Computed values

Crystal & Space group & System & Theory & Result \\
\hline
In2TeS4 & C2/m, monoclinic & - & PET-MAD-S 1.6+D3(BJ) (machine-learned potential) & lowest optical-branch frequency at the BZ center (negative for an imaginary mode) 24.94 cm^-1 \\
Pd5AgSe & P4/mmm, tetragonal & - & HISS & lowest optical-branch frequency at the BZ center (negative for an imaginary mode) 81.48 cm^-1 \\
Zr6CuAg & Pm-3, cubic & - & EAM (force field) & lowest optical-branch frequency at the BZ center (negative for an imaginary mode) 14.96 cm^-1 \\
PbCdSnS3 & P3m1, trigonal & ε_biax = -1.5% in the (0001) plane & HSE06 & lowest optical-branch frequency at the BZ center (negative for an imaginary mode) 44.43 cm^-1 \\
Mo2Pd5Ir & Amm2 & - & GGA-PBEsol & lowest optical-branch frequency at the BZ center (negative for an imaginary mode) 80.49 cm^-1 \\
Rb2MgCdF6 & Fm-3m & - & PET-MAD-S 1.6 (machine-learned potential) & lowest optical-branch frequency at the BZ center (negative for an imaginary mode) 76.10 cm^-1; average κL at 300 K 2.315 W m-1 K-1; Tr(κL)/3 at 300 K with zero isotopic mass variance 2.327 W m-1 K-1 \\
GaAl3N3As & Cm, monoclinic & under an applied pressure of 8 GPa & r²SCAN & lowest optical-branch frequency at the BZ center (negative for an imaginary mode) 107.0 cm^-1 \\
Mg3ZrTi2Pd6 & Immm & - & GGA-PBEsol & lowest optical-branch frequency at the BZ center (negative for an imaginary mode) 54.62 cm^-1 \\